First-principles data

According to PET-MAD-S 1.6+D3(BJ) (machine-learned potential), Be2Mg2Se3S (Cm, monoclinic) has a cell volume V of 323.0 Å³, a number of formula units Z of 2 and a volume per atom of 20.19 Å³. According to r2SCAN+U, Tl3Mo10O30 (C2/m, monoclinic) has a cell volume (Z = 2) of 1255 Å³ and a volume per atom of 14.59 Å³. According to r2SCAN, NiPdGe (Pnma) has a unit cell volume of 160.8 Å³ and a number of formula units Z of 4. At the PBEsol level, Ca2ZrTiO6 (P4mm) shows a cell volume V of 130.3 Å³, a number of formula units Z of 1 and a volume per atom of 13.03 Å³. At the PBEsol level, Ir3PtAl4 (Pmmm, orthorhombic) shows a unit-cell volume of 109.1 Å³ and a number of atoms in the cell of 8. According to r2SCAN+rVV10, potassium (P6_3/mmc, hexagonal) has a unit cell volume (10 atoms) of 750.2 Å³ and a volume per atom of 75.02 Å³. At the r2SCAN level, LuNiGaGe2 (Cmmm, orthorhombic) shows a volume of the conventional unit cell (20 atoms) of 348.4 Å³ and a volume per atom of 17.42 Å³. At the PET-OMAD-S (machine-learned potential) level, Zr2WVC4 (R3m) shows a conventional cell volume (hexagonal axes) of 263.3 Å³ and a number of formula units Z of 3. At the r2SCAN+D4 level, cadmium oxide (Fm-3m, cubic) shows a unit cell volume of 104.5 Å³ and a number of atoms in the cell of 8. According to r2SCAN, cadmium thioaluminate (I4/m, tetragonal) has a cell volume (Z = 2) of 323.6 Å³. At the PBEsol level, HgMg3Te4 (Cm, monoclinic) shows a volume of the unit cell of 539.3 Å³ and a number of formula units Z of 2. According to r2SCAN, Ca2Au3GaGe4 (P-4m2, tetragonal) has a cell volume V (10 atoms) of 203.0 Å³.